Task: estimate the HSE06 with spin–orbit coupling result for GaAs0.125Sb0.875/Al0.375Ga0.625Sb on InAs(001).
Answer: Ec(Al₀.₃₇₅Ga₀.₆₂₅Sb) - Ec(GaAs₀.₁₂₅Sb₀.₈₇₅) 0.454 eV, Ev(GaAs₀.₁₂₅Sb₀.₈₇₅) - Ev(Al₀.₃₇₅Ga₀.₆₂₅Sb) 0.123 eV, theoretical energy gap of GaAs₀.₁₂₅Sb₀.₈₇₅ 0.487 eV and theoretical energy gap of Al₀.₃₇₅Ga₀.₆₂₅Sb 1.064 eV

Q: What does HSE06 with spin–orbit coupling give for the Al₀.₈₇₅Ga₀.₁₂₅N/Al₀.₆₈₇₅Ga₀.₃₁₂₅N heterojunction on a (0001) AlN substrate?
A: The Ec(Al₀.₆₈₇₅Ga₀.₃₁₂₅N) - Ec(Al₀.₈₇₅Ga₀.₁₂₅N) is -0.313 eV, the theoretical energy gap of Al₀.₈₇₅Ga₀.₁₂₅N is 5.327 eV and the theoretical energy gap of Al₀.₆₈₇₅Ga₀.₃₁₂₅N is 4.797 eV.